Computed values

fluorite-type HgF$_2$ by r2SCAN (remark: doubtful: two programs disagree under PBEsol) → Grüneisen parameter at 300 K 2.283